compound	space group	system	theory	⁵⁷Fe IS range over all sites [mm/s]	iron-57 quadrupolar splitting (QS) [mm/s]
Fe2Ga	I4/mmm	element: Fe	r2SCAN meta-GGA	0.00	0.16